ordered Ba0.6Sr0.4Cl2 (space group R-3m, no. 166) was studied in r2SCAN+rVV10, where its energy spacing of the two uppermost valence bands equals 0.09 eV.